Task: estimate the PET-OMat-S (machine-learned potential) result for Sr2PdAu3Ge4 in C222.
Answer: cell volume (20 atoms) 434.0 Å³

Task: estimate the MACE-MPA-0 (machine-learned potential) result for CsCl-type OsZr.
Answer: cell volume 35.60 Å³ and number of formula units Z 1

Q: What does r²SCAN+rVV10 give for tetragonal CuFSrTe in P4/nmm, no. 129?
A: The cell volume is 162.3 Å³ and the number of atoms in the cell is 8.

Q: What does PBEsol give for tetragonal GaMn2 in I4/mmm, no. 139?
A: The cell volume is 67.74 Å³ and the number of atoms in the cell is 6.

Task: estimate the HSE06 result for Ca2HfO4 in Pbam.
Answer: cell volume 184.1 Å³ and number of formula units Z 2

Q: What does r²SCAN give for orthorhombic Al3Ir2NiSc2Zr in Amm2, no. 38?
A: The cell volume is 298.8 Å³ and the number of atoms in the cell is 18.

Q: What does r²SCAN give for orthorhombic AuBr4LiRb in Pmmm, no. 47?
A: The cell volume is 222.0 Å³ and the number of formula units Z is 1.

Task: estimate the PET-OMat-S (machine-learned potential) result for wurtzite indium bismuthide.
Answer: cell volume 161.3 Å³ and number of atoms in the cell 4